1. Zr4TiZn7 in P-1: r2SCAN unit cell volume (Z = 1) 209.2 Å³